DFT-PBEsol gives tetragonal SrYFe₂O₅ (space group P4/mmm) (remark: other calculations of this phase find no net moment) a net magnetic moment of 6.52 μB per formula unit.
DFT-r2SCAN gives tetragonal In₂Zr₉N₉ (space group I4/mmm) a net magnetic moment of 0.00 μB per formula unit.
optB86b-vdW gives monoclinic BiICl₂ (space group C2/m) a magnetic moment per formula unit of 0.00 μB.
vdW-DF2 predicts that monoclinic Mn₃Pd₅ (space group P2/m) has a total magnetic moment per formula unit of 0.00 μB.
AM05 gives trigonal CsNaMoCl₆ (space group P312) (remark: another spin order may be lower) a total spin moment per formula unit of 2.00 μB.
r2SCAN+rVV10 gives InGa5Hf9N9S3Cl3 (space group P-3) a net moment per formula unit of 0.00 μB.
DFT-r2SCAN gives cubic MnNi₆Al (space group Fm3̄m) a total spin moment of 6.26 μB per formula unit.
DFT (LDA) gives tetragonal MnAu₅Sb (space group P4/mmm) (remark: other calculations of this phase find no net moment) a magnetic moment of 4.34 μB/formula unit.
DFT-r2SCAN gives Pt5Al3 (space group Pbam) a net moment of 0.00 μB per formula unit.
DFT-HSE06 gives tetragonal cesium tetrafluoroaluminate (space group I4₁/amd) a magnetic moment per formula unit of 0.00 μB.
HSE06+D3 predicts that triclinic PbCuAsO₄ (space group P1̄) has a magnetic moment of 0.00 μB/formula unit.
DFT (LDA) predicts that tetragonal CrPd₄ (space group I4/m) (remark: not the ground state) has a magnetic moment per formula unit of 3.00 μB.
r2SCAN+rVV10 predicts that CrSeCl (space group Pmmn) (remark: the magnetic order is undecided) has a net moment of 3.0 μB per formula unit.
DFT-r2SCAN predicts that YCo3 (space group R-3m) has a total spin moment of 3.84 μB/formula unit.
DFT-r2SCAN predicts that cubic RuPdP (space group F4̄3m) has a net moment of 0.00 μB/formula unit.
PBE+D3(BJ) gives WHfMoReSe8 (space group Pmm2) a total spin moment per formula unit of 0.16 μB.